Simulation summary

When Al/Ge junction, Al(001) on Ge(001), with substitutional P on the Ge site at the interface (sheet concentration of 1.55×10¹⁴ atoms/cm²) is calculated with DFT-HSE06 (remark: an idealized interface; the same calculation in r2SCAN failed its lab check), the electron barrier is 0.37 eV and the hole barrier is 0.38 eV. We ran DFT-r2SCAN on Sr2Rh2Cu3 (space group C2/m) and found that its reflectance (450 nm) is 50 %, its reflectance (550 nm) is 52 %, its reflectance (633 nm) is 56 % and its reflectance (650 nm) is 57 %. We ran r2SCAN+rVV10 on K2SmBiSe4 (space group P2/m) and found that its mean Bader charge (K) is 0.80 e, its mean Bader charge (Sm) is 1.88 e, its mean Bader charge (Bi) is 1.21 e and its mean Bader charge (Se) is -1.17 e. We ran DFT-r2SCAN on BaMg2O3 (space group Immm) and found that its strongest Raman line is 320 cm-1, its strongest Raman line percent of area is 38, its strongest Raman line efficiency is 17 ×10⁻⁹ per cm per sr, its total Raman efficiency is 44 ×10⁻⁹ per cm per sr and its mean electronic permittivity is 3.54. We ran DFT-r2SCAN on Y2Al2Ge2C (space group I4/mmm) and found that its field gradient Vzz (Y) is -5.38 ×10²¹ V/m², its field gradient's asymmetry (Y) is 0.00, its field gradient Vzz (Al) is -3.92 ×10²¹ V/m², its field gradient's asymmetry (Al) is 0.69, its quadrupole coupling size (Al) is 13.9 MHz and its highest NQR line (Al) is 3.87 MHz. When ZnIn8Bi2 (space group Immm) is calculated with DFT-r2SCAN, the interband ε2 (0.5 eV) is 171, the interband ε2 (0.75 eV) is 116, the interband ε2 (1 eV) is 87, the interband ε2 (1.25 eV) is 63, the interband ε2 (1.5 eV) is 44 and the interband ε2 (2 eV) is 22. We ran PBE0 on Sr3Mg2CoO6 (space group C2) and found that its magnetic moment is 0.25 μB/atom. We ran PET-OMat-S (machine-learned potential) on CsLiWO4 (space group I-4) and found that its volume is 21.8 Å³/atom. When Ti substituting for Mg (Ti_{Mg}) in ordered Mg0.125Zn0.875Se (space group F-43m) (growth conditions most conducive to defect formation) is calculated with r2SCAN with HSE06 band edges (remark: further charges may be stable), the formation energy with Fermi level in mid gap is 0.65 eV. When Ni3Pd12Zn (space group P4/mmm) is calculated with DFT-r2SCAN, the states at the Fermi level per eV per atom of its element (Ni 3d) is 1.88, the states at the Fermi level per eV per atom of its element (Pd 4d) is 1.00 and the states at the Fermi level per eV per atom of its element (Zn 3d) is 0.009. When AgCuRuO4 (space group Imma) is calculated with DFT-r2SCAN, the elastic constant (C44) is 49.0 GPa and the elastic constant (C66) is 10.7 GPa. We ran AM05 on ordered Ti2In0.5Al0.5C (space group P-6m2) (remark: doubtful: it includes the strain energy of another functional's geometry) and found that its formation energy is -0.75 eV/atom.